{"compound": "MgMnPd4Au2N2", "space_group": "I4/mmm", "method": "PET-OMat-S (machine-learned potential)", "remark": "not the ground state", "lowest optical phonon at the zone centre (negative if imaginary) [cm⁻¹]": 53.66}
{"compound": "Rb2KVF6 (rubidium potassium vanadium fluoride)", "space_group": "C2/m, monoclinic", "method": "r²SCAN+U", "energy of formation [eV per atom]": -3.17}